Calculated properties

Calculations on LaPtSb (P3m1) with r2SCAN+rVV10 yield an absorptive part of the interband relative permittivity at 3 eV of 12 and an absorptive part of the interband relative permittivity at 5 eV of 8.9.